Calculated properties

formula; space group; system; functional; effective mass of electrons [m₀]; lab value
C10H12N2; P21/c; at 1 GPa; rVV10; 1.32; -
cesium hexafluoroantimonate (CsSbF6); R-3m, #166; -; DFT (r2SCAN); 0.88; -
ScHBr2; R3m, #160; -; r2SCAN+rVV10; 1.70; -
Ba2SrMn2O8; R-3m, #166; -; DFT (PBEsol); 1.49; -
C16H17ClN2O3; P-1, #2; -; r2SCAN+rVV10; 4.20; -
Rb2GeCl2Br4; C2/m; -; DFT (LDA); 0.38; -
K3BaPu2O9; Cm; -; DFT (r2SCAN); 6.70; -
UBi2O6; P-3m1, #164; ε_biax = +3% in the (0001) plane; PBEsol+SOC; 8.72; -
GdLuV2O8; I-4m2, #119; -; DFT (r2SCAN); 1.20; -
Li5Cr2V3O10; P-1, #2; -; r2SCAN+U; 47.00; -
PrZn3As3; P63/mmc; -; DFT (r2SCAN); 0.44; -
zinc sulfide (ZnS); P63mc, #186; +2.4% axial strain along [11-20] at fixed cross-section; DFT (PBEsol); 0.16; unstrained ZnS (hexagonal (C6v)): electron mass 0.28 m_e (single crystal)
Li2MgBeN2; R3m, #160; -; PBEsol+SOC; 0.38; -
C12H15N3O; P-1; -; r2SCAN+rVV10; 7.50; -
anti-Ruddlesden-Popper Sr4P2O; I4/mmm, #139; -; r2SCAN+rVV10, without spin-orbit coupling, over all directions; 0.33; -
SeF; P1, #1; -; r2SCAN+rVV10; 0.46; -